Computed values

| formula | symmetry | system | method | maximum host-atom displacement [Å] |
|---|---|---|---|---|
| Pb2HfTiO6 | Cm | neutral O vacancy (site 1 of 4), 30-atom cell | r2SCAN | 0.458 |